Compound; Space group; Case; Functional; Remark; Result
La2MgNi4Sn3; P-4m2; -; r2SCAN; -; "La 5d projected DOS at the Fermi level (states/eV per La atom) 0.78; La 4f projected DOS at the Fermi level (states/eV per La atom) 0.078; Ni 3d projected DOS at the Fermi level (states/eV per Ni atom) 0.64; Sn 5s projected DOS at the Fermi level (states/eV per Sn atom) 0.034; Sn 5p projected DOS at the Fermi level (states/eV per Sn atom) 0.48"
NaBiHgF6; P3, trigonal; -; r2SCAN; -; "sodium electric field gradient (Vzz) 1.34 ×10²¹ V/m²; electric field gradient asymmetry η at the sodium nucleus 0.00; magnitude of e²qQ/h at the Na site 3.37 MHz; highest NQR transition frequency for Na 1.68 MHz; bismuth electric field gradient (Vzz) 3.43 ×10²¹ V/m²; electric field gradient asymmetry η at the bismuth nucleus 0.00"
MgGa2Se4; P-42m, tetragonal; -; PET-OMat-S (machine-learned potential); -; volume per atom 26.2 Å³ per atom
Na3Np3HfS8; R-3m, rhombohedral; -; HSE06; -; calculated Eg^dir 1.10 eV
ThOs2B2; Fddd; (010) surface, ending in B over ThOs2; r2SCAN; -; vacuum work function 4.17 eV
CsAgCdO2; C2/m; -; CAM-B3LYP; -; "calculated minimum direct band gap 5.537 eV; shear modulus (VRH average) 9.94 GPa; Young's modulus (Voigt–Reuss–Hill average) 27.59 GPa; Poisson's ratio (Hill) 0.388; polycrystalline longitudinal sound velocity 3.011 km/s; transverse elastic wave velocity in the polycrystal 1.287 km/s"
EuMg5; P6/mmm, hexagonal; -; r2SCAN; -; net magnetic moment μ 1.23 μ_B/atom
MnSe; I-4m2; -; LDA; -; net magnetic moment μ 0.00 μ_B/atom
BiCuO4; Cmmm, orthorhombic; +0.5% isotropic strain within the (001) plane; r2SCAN; -; lowest q = 0 optical phonon frequency ν_opt (minus sign if imaginary) 125.0 1/cm
Cu2Au6In; C2/m; -; r2SCAN; -; "C11 161 GPa; C12 135 GPa; C13 107 GPa; C22 156 GPa; C23 137 GPa; C33 142 GPa"
Al2Ti4O11; P-1; -; r²SCAN+D3(BJ); doubtful; conduction-band effective mass 2.65 m₀
Gd3Al5O12; Ia-3d, cubic; -; r2SCAN; -; "average linear coefficient of thermal expansion (CTE) at 100 K 2.3 10⁻⁶/K; average linear coefficient of thermal expansion (CTE) at 200 K 4.9 10⁻⁶/K; average linear coefficient of thermal expansion (CTE) at 300 K 6.5 10⁻⁶/K; average linear coefficient of thermal expansion (CTE) at 400 K 7.3 10⁻⁶/K; average linear coefficient of thermal expansion (CTE) at 500 K 7.8 10⁻⁶/K; average linear coefficient of thermal expansion (CTE) at 700 K 8.3 10⁻⁶/K"
Zr3Ni4Bi2Sb2; I-42m; -; r2SCAN; -; wavenumber of the highest-lying longitudinal polar phonon 249 1/cm
R3m KNO3(11-20) with a F-43m ZrCoBi(110) overlayer; -; -; r²SCAN+rVV10 with HSE06 band edges; -; "VBO (ZrCoBi relative to KNO3) 3.99 eV; CBO (ZrCoBi relative to KNO3) 0.230 eV"
BaTiS3; Cmc2_1, orthorhombic; -; r2SCAN; -; "electron DOS effective mass 0.52 m₀; electron effective density of states (Nc) at 300 K 9.5e+18 cm^-3; spacing of the two lowest CBs 1.15 eV; hole eff. mass 0.75 m₀; mdh* 0.76 m₀; effective density of states in the valence band at 300 K 1.7e+19 cm^-3"
HfCu; Pmma, orthorhombic; lattice fixed to that of HfPd; PBEsol; -; "average DOS within approximately ±0.2 eV of the Fermi level 1.080 states/eV per atom; Fermi velocity averaged over the Fermi surface 2.801 10⁵ m/s; ħω_p (directional average) 4.353 eV; direction-averaged resistivity scaling figure of merit (ρ0λ) 10.24 10⁻¹⁶ Ω m²"